With OFR2, we obtain for Cu6In2BiSb (space group P-6m2) a reflectance at 589 nm of 72.46 %, a refractive index at a wavelength of 589 nm of 1.992, an imaginary refractive index (589 nm) of 4.470, a refractive index at a wavelength of 193 nm of 0.768 and an imaginary refractive index (193 nm) of 2.013.

With BEEF-vdW, we obtain for MgAg₃(0001) (space group P6₃/mmc, #194) (9.5-Å-thick slab) (remark: doubtful: it includes the strain energy of another functional's geometry) a surface energy of 0.77 J/m².

With r2SCAN+rVV10, we obtain for KPuGeSe₄ (space group P2₁, #4) a principal EFG component V_zz at the K site of 0.85 ×10²¹ V/m², an EFG asymmetry (K) of 0.22, an absolute value of the nuclear quadrupole coupling constant of potassium of 1.24 MHz, a position of the highest-frequency peak in the potassium NQR spectrum of 0.624 MHz, a principal EFG component V_zz at the Ge site of -1.76 ×10²¹ V/m² and an EFG asymmetry (Ge) of 0.77.

With LDA, we obtain for chalcopyrite CuGaSe₂ (space group I4̄2d, #122) a softest optical mode frequency at q = 0 (negative if unstable) of 68.09 1/cm.

With r2SCAN, we obtain for MgHf₂P₃ (space group P3̄m1, #164) a principal EFG component V_zz at the Mg site of 0.12 ×10²¹ V/m², an EFG asymmetry (Mg) of 0.00, an absolute value of the nuclear quadrupole coupling constant of magnesium of 0.566 MHz, a position of the highest-frequency peak in the magnesium NQR spectrum of 0.170 MHz, a principal EFG component V_zz at the Hf site of -1.98 ×10²¹ V/m² and an EFG asymmetry (Hf) of 0.00.

Calculations on Sr₂NiPd₃ (space group R3̄m, #166) with r2SCAN yield a heat of formation of -0.48 eV/atom.

With r2SCAN+U, we obtain for Ni4SnGeO8 (space group Immm) a heat of formation of -1.46 eV/atom.

Calculations on Au₂Sn₃Pb (space group P4₂/mcm, #132) with PET-OMat-S (machine-learned potential) yield a Voigt–Reuss–Hill shear modulus of 4.15 GPa, a Young's modulus (Voigt–Reuss–Hill average) of 12.14 GPa, a maximum zone-centre vibrational frequency of the computational cell of 134.7 1/cm, an E − E(Pn3̄m ordering) of -10.89 meV/atom, a Poisson's ratio (Voigt–Reuss–Hill average) of 0.462 and a longitudinal acoustic velocity (polycrystalline average) of 2.458 km/s.

Calculations on Ca₅MgPd₆ (space group Immm, #71) with r2SCAN yield an unscreened Drude ħω_p of 4.69 eV, a smallest eigenvalue of the unscreened plasma frequency tensor of 4.62 eV, an energy of the lowest plasmon mode of 9.70 eV, a quasi-static Q_LSPR (−ε_1/ε_2) at 633 nm of 1.5, an α_s (opaque sample) of 30 % and a light transmittance τ_v of a 10 nm layer of 51 %.

With r2SCAN+rVV10, we obtain for K₂NaGdCl₆ (space group Fm3̄m, #225) a Gd atomic magnetic moment μ(Gd) of 6.93 μB.

With HSE06, we obtain for gamma-Si₃N₄(111) (space group Fd3̄m, #227) (outermost layer a half-occupied layer of Si, subsurface Si and 4 N, from the bulk band edges) a surface ionization energy of 6.39 eV.

With r2SCAN+U shifted to the HSE06 gap, we obtain for Tl₂ZnFeF₆ (space group Immm, #71) a threshold energy for direct absorption of 1 per micrometer of 4.98 eV, a computed absorption onset relative to the band gap of 1.78 eV, a threshold energy for direct absorption of 10 per micrometer of 5.22 eV, a coefficient of direct absorption for 589 nm light of 0.00 per μm and an ideal solar cell efficiency for a 0.5 μm thick absorber with direct absorption only of 0.0 %.

Calculations on Ca₂H₃F (space group Pmc2₁, #26) with HSE06 yield a computed E_gap of 4.88 eV.

With r2SCAN+rVV10, we obtain for Ac(SH)S (space group P21/c) a principal EFG component V_zz at the Ac site of -16.6 ×10²¹ V/m², an EFG asymmetry (Ac) of 0.72, a principal EFG component V_zz at the H site of 2.12 ×10²¹ V/m², an EFG asymmetry (H) of 0.04, an absolute value of the nuclear quadrupole coupling constant of hydrogen of 0.147 MHz and a position of the highest-frequency peak in the hydrogen NQR spectrum of 0.112 MHz.

With r2SCAN with HSE06 band edges, we obtain for PtSi on ZnS(001) (remark: this method failed a lab check: a barrier's change between two contacts on one III–V crystal; this method failed a lab check: a barrier's change between two nitrides or other such compounds on Si or Ge) an electron injection barrier of 1.68 eV and a hole injection barrier of 1.68 eV.

Calculations on FrRbTe5 (space group Cm) with r2SCAN+rVV10 yield an energy separation between the two highest valence bands of 0.72 eV.

With r2SCAN, we obtain for Zr₂PtAl₃ (space group R3̄m, #166) a net spin moment of 0.00 Bohr magnetons per atom.

Calculations on holes in Ba2HfSe2S2 (space group I4/mmm) with HSE06 + SOC yield a maximum power factor per unit relaxation time (PF/τ) at room temperature of 14 ×10¹⁰ W/(m K² s), a maximum power factor per unit relaxation time (PF/τ) at 600 K of 32 ×10¹⁰ W/(m K² s) and a maximum power factor per unit relaxation time (PF/τ) at 900 K of 42 ×10¹⁰ W/(m K² s).

With r2SCAN, we obtain for LaNb₆Sn₆ (space group Immm, #71) a density of electronic states at ε_F of 0.31 per eV per atom.

With r2SCAN+rVV10, we obtain for C₁₂H₁₀Cl₂N₄Zn (space group C2/c, #15) a K_0 of 19 GPa.

With r2SCAN+rVV10, we obtain for cubic Rb₂Se(110) (outermost layer Rb₂Se, subsurface Rb₂Se, from the bulk band edges) a surface ionization energy of 3.76 eV.

With r2SCAN+rVV10, we obtain for the (13-3) surface of Zn3Te2Se (space group Cc) a surface energy of 0.46 J/m².

With r2SCAN+rVV10, we obtain for C₈H₁₂N₁₂ (space group P2₁/c, #14) a mean net atomic charge of C from Bader analysis of 0.53 e, a mean net atomic charge of H from Bader analysis of 0.07 e and a mean net atomic charge of N from Bader analysis of -0.43 e.

With r2SCAN, we obtain for V₂MnNi₉ (space group P4/mmm, #123) a ρλ figure of merit along the worst transport axis of 50.1 ×10⁻¹⁶ Ω m² and a transport spin polarization of 15 %.

Calculations on La₈Au₂In (space group C2/m, #12) with r2SCAN yield a V/N of 32.1 Å³/atom.

With HSE06, we obtain for RbCo₂MnBr₈ (space group R3̄, #148) a computed spin-resolved band gap (one channel) of 4.54 eV.

Calculations on Mg₄Ga₃ (space group P3̄, #147) with r2SCAN yield a ρλ figure of merit along the worst transport axis of 27.1 ×10⁻¹⁶ Ω m².

With r2SCAN, we obtain for InAl₂BN₄ (space group P4̄2m, #111) (pressurized to 2.5 GPa) (remark: without LO-TO splitting) a top zone-centre optical mode of 769 1/cm.

Calculations on IrCuGa3 (space group C2/m) with r2SCAN (remark: metallic, and in good metals electrons carry most of the heat) yield a B/G of 2.48, a longitudinal sound velocity of 4.49 km/s, a shear wave velocity of 2.30 km/s, an average speed of sound of 2.58 km/s, a Θ_D of 308 K and a minimum lattice thermal conductivity of 0.82 W m⁻¹ K⁻¹.

With r2SCAN, we obtain for tetragonal GeO₂ a theoretical density of 6.22 g/cm³, an energy above the lowest-energy combination of other phases of -472 meV/atom and a cohesive energy of 5.00 eV/atom. Measurements on GeO2 (P42/mnm) find a density of 6.279 g/cm³ (rutile structure, 298 K) and a cohesive energy of 340.9 kcal/mol, or 4.928 eV per atom (rutile).

Calculations on La6Mg23Se (space group Fm-3m) with r2SCAN yield a R(450 nm) of 61 %, a R(550 nm) of 69 %, a R(633 nm) of 70 % and a R(650 nm) of 70 %.

Calculations on La₂Al₃Ge₂ (space group C2/m, #12) with r2SCAN yield an elastic stiffness constant C46 of -0.8 GPa.